DFT results

MACE-MPA-0 (machine-learned potential) predicts that Ag1 Li1 Zr1 in P4/nmm has a formation energy per atom of -0.04 eV atom⁻¹.
r²SCAN+rVV10 gives Ga1 Li1 Se2 in P2/m a formation energy per atom of -0.94 eV atom⁻¹.
r²SCAN+rVV10 gives Cu3 P2 Rb3 in R-3m a formation energy per atom of -0.38 eV atom⁻¹.
r²SCAN+D3(BJ) predicts that Ca1 Cu2 Mg1 Sb2 in P-3m1 (remark: doubtful: it includes the strain energy of another functional's geometry) has a formation energy per atom of -0.52 eV atom⁻¹.
r²SCAN gives TcAlGe in I4mm a formation energy per atom of -0.46 eV atom⁻¹.
MS0 predicts that delafossite CuFeO2 in R-3m (remark: doubtful: it includes the strain energy of another functional's geometry) has a formation energy per atom of -1.10 eV atom⁻¹. In experiments on it, the formation enthalpy is -127.3 kcal/mol (single crystal, 298 K).
r²SCAN+U gives TmFeO3 in Pnma a formation energy per atom of -2.93 eV atom⁻¹.
PET-OMat-S (machine-learned potential) predicts that Se1 Te5 Zn6 in P-4m2 has a formation energy per atom of -0.51 eV atom⁻¹.
r²SCAN+U predicts that Cu2 F8 Ni1 in P2_1 has a formation energy per atom of -1.83 eV atom⁻¹.
r²SCAN+rVV10 gives C30H26N12S2 in P-1 a formation energy per atom of 0.06 eV atom⁻¹.
r²SCAN gives NaAc2NbO6 in P21/c a formation energy per atom of -3.27 eV atom⁻¹.
r²SCAN+rVV10 gives Cs6CdCl8 in Fm-3m a formation energy per atom of -2.12 eV atom⁻¹.
mBEEF predicts that Cd6 S2 Se3 Te1 in P3m1 (remark: doubtful: it includes the strain energy of another functional's geometry) has a formation energy per atom of -0.67 eV atom⁻¹.
r²SCAN predicts that B3 V2 in Cmcm has a formation energy per atom of -0.85 eV atom⁻¹. Measurements on it find a formation enthalpy of -345.18 kJ/mol (298 K).
r²SCAN+rVV10 gives Cu1 I3 Na1 Tl1 in P2_1/m a formation energy per atom of -0.77 eV atom⁻¹.
BEEF-vdW gives α-AgGaO2 a formation energy per atom of -1.22 eV atom⁻¹.
r²SCAN gives LaMgSi in I4/mmm a formation energy per atom of -0.58 eV atom⁻¹.
r²SCAN predicts that As1 S4 Sc4 in I4/m has a formation energy per atom of -2.04 eV atom⁻¹.
r²SCAN+rVV10 gives S4 Ti1 V1 in C2/m a formation energy per atom of -1.26 eV atom⁻¹.
r²SCAN gives B10 Hf7 N2 in P-6m2 a formation energy per atom of -1.22 eV atom⁻¹.
r²SCAN gives Sr5CaSn2O2 in I4/mmm a formation energy per atom of -1.71 eV atom⁻¹.
r²SCAN+rVV10 gives Er3 Se8 Tl3 Zr1 in R-3m a formation energy per atom of -1.58 eV atom⁻¹.
r²SCAN gives Mn2Pd4GaSb in R-3m a formation energy per atom of -0.51 eV atom⁻¹.
r²SCAN predicts that a disordered solid solution of (CuxAu1−x)2O (x = 0.625) in Pn-3m has a formation energy per atom of -0.29 eV atom⁻¹.
r²SCAN gives As2 Cu1 Y1 Zn1 in P3m1 a formation energy per atom of -0.81 eV atom⁻¹.
GGA-PBEsol gives Mg2SSe in Pmn21 a formation energy per atom of -1.31 eV atom⁻¹.
GGA-PBEsol gives Ag2 B1 in P6_3/mmc a formation energy per atom of 0.70 eV atom⁻¹.
MACE-MPA-0 (machine-learned potential) gives Zn2SnAs3 in Cc a formation energy per atom of -0.15 eV atom⁻¹.
rev-vdW-DF2 gives Nb1 Pd1 Se1 Ta6 in P4/nmm a formation energy per atom of -0.23 eV atom⁻¹.
r²SCAN+U+rVV10 predicts that Cl6 Co1 In1 K1 in C2 has a formation energy per atom of -1.48 eV atom⁻¹.
AM05 gives Fe1 Hf3 Mn2 Sb6 in P-31m (remark: doubtful: it includes the strain energy of another functional's geometry) a formation energy per atom of -0.13 eV atom⁻¹.
r²SCAN gives Al1 In4 Mg3 Sr2 in P-4m2 a formation energy per atom of -0.34 eV atom⁻¹.